First-principles data

* Ba2CdS3 [Pnma], gap: G0W0, wavelength: 589, thickness: 500: G₀W₀@r²SCAN computed G₀W₀ quasiparticle gap to which the spectrum is aligned 3.69 eV